Calculated properties

Q: What does r²SCAN give for CuAu6Ga [I4/mmm]?
A: The bulk modulus B$_0$ is 147 GPa.

Task: estimate the r²SCAN result for orthorhombic Sc$_5$Ge$_2$Te$_2$ [Cmce].
Answer: bulk modulus B$_0$ 71 GPa

Q: What does HSE06+D3(BJ) give for trigonal TePBr [P3m1]?
A: The bulk modulus B$_0$ is 38 GPa.

Task: estimate the PET-OMAD-S+D3(BJ) (machine-learned potential) result for cubic NaAgSe [F$\bar{4}$3m].
Answer: bulk modulus B$_0$ 52 GPa

Q: What does r²SCAN give for orthorhombic Pd$_4$Sn [Cmmm]?
A: The bulk modulus B$_0$ is 146 GPa.

Q: What does MEAM (force field) give for Fe5CoNi [R3m]?
A: The bulk modulus B$_0$ is 183 GPa.

Task: estimate the LDA result for monoclinic ScHf$_5$N$_4$ [C2/m].
Answer: bulk modulus B$_0$ 211 GPa

Q: What does r²SCAN give for LuAg3O6 [P3121]?
A: The bulk modulus B$_0$ is 114 GPa.

Q: What does r²SCAN give for orthorhombic CuPtGaO$_4$ [Imma]?
A: The bulk modulus B$_0$ is 173 GPa.

Task: estimate the r²SCAN result for orthorhombic BaNiSn$_2$ [Cmcm].
Answer: bulk modulus B$_0$ 58 GPa

Q: What does r²SCAN give for orthorhombic Cs$_3$KRe$_2$N$_6$ [Cmc2$_1$]?
A: The bulk modulus B$_0$ is 28 GPa.

Q: What does r²SCAN give for LiHSeO3 [P212121]?
A: The bulk modulus B$_0$ is 24 GPa.

Q: What does r2SCAN+rVV10 give for SbF5 [C2/c]?
A: The bulk modulus B$_0$ is 22 GPa.

Q: What does r²SCAN give for tetragonal RbSi (rubidium silicide) [I4$_1$/acd]?
A: The bulk modulus B$_0$ is 17 GPa.

Q: What does PET-OMAD-S (machine-learned potential) give for ScGa2AlN4 [P2/m]?
A: The bulk modulus B$_0$ is 215 GPa.

Task: estimate the PET-OMat-S (machine-learned potential) result for trigonal RuCo$_2$NiAl$_2$ [P3m1].
Answer: bulk modulus B$_0$ 182 GPa